Cs2AgYF6 (space group Fm-3m, cubic) by r2SCAN+rVV10 → magnetic moment per formula unit 0.00 μB
USn (space group P6_3/mmc, hexagonal) by r²SCAN (remark: doubtful: it relaxed to a cell whose proportions differ from the given one's by over 8%; another spin order may be lower) → magnetic moment per formula unit 2.85 μB
Fe2Te3O9 (space group P6_3/m, hexagonal) by PBE+U → magnetic moment per formula unit 0.00 μB
CeYLu2O6 (space group R32) by PBEsol (remark: another spin order may be lower) → magnetic moment per formula unit 1.0 μB
Bi4GeS7 (space group P2_1/m, monoclinic) by vdW-DF-cx → magnetic moment per formula unit 0.00 μB
Cs2RbLuH6 (space group I4/m) by r²SCAN → magnetic moment per formula unit 0.00 μB
D022-TiGa3 (space group I4/mmm) by r²SCAN → magnetic moment per formula unit 0.00 μB
Cu3ZnGa3 (space group R3m, rhombohedral) by r²SCAN → magnetic moment per formula unit 0.00 μB
KGe3As3 (space group Pnma, orthorhombic) by r²SCAN → magnetic moment per formula unit 0.00 μB
CoPtPdMn (space group Pmmm) by PBE (remark: not the ground state) → magnetic moment per formula unit 6.06 μB
Sc3MgPtP5 (space group R-3m) by r2SCAN+rVV10 → magnetic moment per formula unit 0.00 μB
PuSb (space group P6_3/mmc, hexagonal) by PBEsol+SOC (remark: another spin order may be lower) → magnetic moment per formula unit 4.72 μB
NiCoCrNbO6 (space group R-3, rhombohedral) by r2SCAN+rVV10 → magnetic moment per formula unit 0.00 μB
rock-salt CrN (space group Fm-3m, cubic) by vdW-DF-cx (remark: in its own antiferromagnetic order) → magnetic moment per formula unit 0.00 μB
VAu5BeSb3 (space group Cm, monoclinic) by r2SCAN+rVV10 → magnetic moment per formula unit 0.05 μB
CsLi3Bi2 (space group P6_3/mmc, hexagonal) by BEEF-vdW → magnetic moment per formula unit 0.00 μB